Computed values

Crystal, Space group, Method, Result
LiMg3Pb2, Pn-3m, DFT (r2SCAN), modulus of rigidity 17 GPa; modulus of elasticity in tension 44 GPa
Ag3SbSe3, #14, r2SCAN+SOC, valence-band spin splitting 0.00 meV; valence-band spin-splitting coefficient α 0.00 eV Å; spin-orbit-induced spin splitting in the conduction band 0.00 meV; linear spin-splitting coefficient of the conduction band 0.00 eV Å